First-principles data

1. cubic LuPt7 (Fm-3m): PET-OMAD-S (machine-learned potential) G_H 62.76 GPa, isotropic Young's modulus in the Voigt–Reuss–Hill (VRH) scheme 171.6 GPa, C11 273.2 GPa, C12 185.5 GPa, C44 79.81 GPa, Voigt-Reuss-Hill Poisson ratio ν_VRH 0.367
2. tetragonal ZrAuGe2 (P4/nmm): MACE-MPA-0 (machine-learned potential) G_H 61.77 GPa, isotropic Young's modulus in the Voigt–Reuss–Hill (VRH) scheme 160.4 GPa, C11 203.8 GPa, C12 117.9 GPa, C13 92.00 GPa, C33 186.8 GPa
3. rhombohedral Li2NaInCl6 (R3): MACE-MPA-0 (machine-learned potential) G_H 11.02 GPa, isotropic Young's modulus in the Voigt–Reuss–Hill (VRH) scheme 28.27 GPa, C11 39.03 GPa, C12 15.17 GPa, C13 11.61 GPa, C33 40.56 GPa
4. In4SiO8 (C2/m): MACE-MPA-0 (machine-learned potential) G_H 39.71 GPa, isotropic Young's modulus in the Voigt–Reuss–Hill (VRH) scheme 104.8 GPa, Voigt-Reuss-Hill Poisson ratio ν_VRH 0.319, polycrystalline longitudinal sound velocity 5.094 km/s, isotropic aggregate V_S 2.625 km/s, Debye temperature Θ_D from the average sound velocity 366.3 K
5. cubic K3VTe4 (I-43m): PET-OMAD-S (machine-learned potential) G_H 3.82 GPa, isotropic Young's modulus in the Voigt–Reuss–Hill (VRH) scheme 10.55 GPa, C11 29.47 GPa, C12 7.03 GPa, C44 1.48 GPa, Voigt-Reuss-Hill Poisson ratio ν_VRH 0.379
6. AuSnSb2 (I-42d): PET-MAD-S 1.6 (machine-learned potential) G_H 10.75 GPa, isotropic Young's modulus in the Voigt–Reuss–Hill (VRH) scheme 30.20 GPa, C11 58.00 GPa, C12 50.21 GPa, C13 48.47 GPa, C33 62.80 GPa
7. cubic Tl2SnF6 (Fm-3m): SevenNet-l3i5 (machine-learned potential) G_H 4.62 GPa, isotropic Young's modulus in the Voigt–Reuss–Hill (VRH) scheme 12.54 GPa, C11 21.73 GPa, C12 10.85 GPa, C44 4.15 GPa, Voigt-Reuss-Hill Poisson ratio ν_VRH 0.356
8. monoclinic InGa3SbAs3 (Pm): DFT-PBEsol G_H 33.20 GPa, isotropic Young's modulus in the Voigt–Reuss–Hill (VRH) scheme 84.08 GPa, largest normal-mode wavenumber at the simulation cell's Brillouin-zone center 254.1 cm^-1, mixing enthalpy with respect to Pm InGa3Sb4 and Pm InGa3As4 4.184 meV atom⁻¹, Voigt-Reuss-Hill Poisson ratio ν_VRH 0.267, calculated Vickers hardness (empirical relation) 5.013 GPa
9. cubic InZrCu4 (F-43m): PET-OMAD-S (machine-learned potential) G_H 34.55 GPa, isotropic Young's modulus in the Voigt–Reuss–Hill (VRH) scheme 95.10 GPa, C11 150.2 GPa, C12 116.7 GPa, C44 55.84 GPa, Voigt-Reuss-Hill Poisson ratio ν_VRH 0.376
10. MoZrCrRu (P4mm): MACE-MPA-0 (machine-learned potential) G_H 61.89 GPa, isotropic Young's modulus in the Voigt–Reuss–Hill (VRH) scheme 168.2 GPa, C11 296.9 GPa, C12 139.7 GPa, C13 154.9 GPa, C33 294.8 GPa
11. trigonal Hg3Zn5S6Se2 (P3m1): PET-MAD-S 1.6 (machine-learned potential) G_H 22.51 GPa, isotropic Young's modulus in the Voigt–Reuss–Hill (VRH) scheme 60.34 GPa, C11 90.64 GPa, C12 47.39 GPa, C13 42.29 GPa, C33 124.3 GPa
12. monoclinic La3YRh4 (Cm): MACE-MPA-0 (machine-learned potential) G_H 20.97 GPa, isotropic Young's modulus in the Voigt–Reuss–Hill (VRH) scheme 57.86 GPa, largest normal-mode wavenumber at the simulation cell's Brillouin-zone center 138.0 cm^-1, mixing enthalpy with respect to Cmcm LaRh and Cmcm YRh 3.924 meV atom⁻¹, Voigt-Reuss-Hill Poisson ratio ν_VRH 0.380, polycrystalline longitudinal sound velocity 3.646 km/s